Computed values

We ran r2SCAN and r2SCAN+rVV10 on bulk Janus 3R-MoSeS and found that its largest linear electro-optic coefficient is 7.01 pm/V, its (n³r)_max is 116 pm/V and its maximum electro-optic figure of merit n³r/ε (ε along the field) is 17.7 pm/V.

We ran r2SCAN on Ag₂BeSiSe₄ (space group I-4, No. 82) and found that its largest linear electro-optic coefficient is 3.35 pm/V, its (n³r)_max is 60.0 pm/V and its maximum electro-optic figure of merit n³r/ε (ε along the field) is 6.39 pm/V.

We ran r2SCAN on CaBiO₃ (space group R3, No. 146) and found that its largest linear electro-optic coefficient is 4.63 pm/V, its (n³r)_max is 41.9 pm/V and its maximum electro-optic figure of merit n³r/ε (ε along the field) is 2.90 pm/V.

When β-Li₃PO₄ is calculated with r2SCAN, the largest linear electro-optic coefficient is 0.98 pm/V, the (n³r)_max is 3.80 pm/V and the maximum electro-optic figure of merit n³r/ε (ε along the field) is 0.66 pm/V.

We ran r2SCAN and r2SCAN+rVV10 on BaSe₂S (space group P-42₁m, No. 113) and found that its largest linear electro-optic coefficient is 0.92 pm/V, its (n³r)_max is 14.5 pm/V and its maximum electro-optic figure of merit n³r/ε (ε along the field) is 1.12 pm/V.

When MgZn₂O₃ (space group Imm2, No. 44) is calculated with r2SCAN, the largest linear electro-optic coefficient is 2.46 pm/V, the (n³r)_max is 17.3 pm/V and the maximum electro-optic figure of merit n³r/ε (ε along the field) is 2.31 pm/V.

When half-Heusler VRuSb is calculated with r2SCAN, the largest linear electro-optic coefficient is 1.31 pm/V, the (n³r)_max is 181 pm/V, the maximum electro-optic figure of merit n³r/ε (ε along the field) is 3.72 pm/V and the RI is 5.169.

When Y3CuSiSe7 (space group P63) is calculated with r2SCAN, the largest linear electro-optic coefficient is 0.95 pm/V, the (n³r)_max is 21.8 pm/V and the maximum electro-optic figure of merit n³r/ε (ε along the field) is 1.25 pm/V.

We ran r2SCAN on LaAlWO₆ (space group P312, No. 149) and found that its largest linear electro-optic coefficient is 6.08 pm/V, its (n³r)_max is 52.3 pm/V and its maximum electro-optic figure of merit n³r/ε (ε along the field) is 2.20 pm/V.

We ran r2SCAN on Ti₂RuPdSb₂ (space group I-42d, No. 122) and found that its largest linear electro-optic coefficient is 1.71 pm/V, its (n³r)_max is 144 pm/V and its maximum electro-optic figure of merit n³r/ε (ε along the field) is 4.87 pm/V.

When YAlO3 (space group Pmc21) is calculated with r2SCAN, the largest linear electro-optic coefficient is 2.18 pm/V, the (n³r)_max is 15.7 pm/V and the maximum electro-optic figure of merit n³r/ε (ε along the field) is 1.01 pm/V.

We ran r2SCAN on La₂CuAlS₅ (space group Cmc2₁, No. 36) and found that its largest linear electro-optic coefficient is 1.78 pm/V, its (n³r)_max is 34.6 pm/V and its maximum electro-optic figure of merit n³r/ε (ε along the field) is 1.59 pm/V.

When Mg₄ZnSe₅ (space group R3m, No. 160) is calculated with r2SCAN and r2SCAN+rVV10, the largest linear electro-optic coefficient is 1.10 pm/V, the (n³r)_max is 11.1 pm/V and the maximum electro-optic figure of merit n³r/ε (ε along the field) is 1.52 pm/V.

We ran r2SCAN on LaMoN₃ (space group R3c, No. 161) and found that its largest linear electro-optic coefficient is 17.9 pm/V, its (n³r)_max is 662 pm/V and its maximum electro-optic figure of merit n³r/ε (ε along the field) is 15.8 pm/V.

We ran r2SCAN on ZnGaAsS (space group R3m, No. 160) and found that its largest linear electro-optic coefficient is 2.25 pm/V, its (n³r)_max is 46.1 pm/V and its maximum electro-optic figure of merit n³r/ε (ε along the field) is 4.32 pm/V.

When SrSi₆N₈ (space group Imm2, No. 44) is calculated with r2SCAN, the largest linear electro-optic coefficient is 1.06 pm/V, the (n³r)_max is 9.35 pm/V and the maximum electro-optic figure of merit n³r/ε (ε along the field) is 0.74 pm/V.

When AgGaTeS (space group Cc) is calculated with r2SCAN and r2SCAN+rVV10, the largest linear electro-optic coefficient is 7.32 pm/V, the (n³r)_max is 175 pm/V and the maximum electro-optic figure of merit n³r/ε (ε along the field) is 15.7 pm/V.

We ran r2SCAN on Ba₂Si₃O₈ (space group P2₁, No. 4) and found that its largest linear electro-optic coefficient is 0.24 pm/V, its (n³r)_max is 1.07 pm/V and its maximum electro-optic figure of merit n³r/ε (ε along the field) is 0.14 pm/V.

When KAl2(PO4)2F·4H2O (space group Pba2) is calculated with r2SCAN and r2SCAN+rVV10, the largest linear electro-optic coefficient is 2.20 pm/V, the (n³r)_max is 8.03 pm/V and the maximum electro-optic figure of merit n³r/ε (ε along the field) is 1.27 pm/V.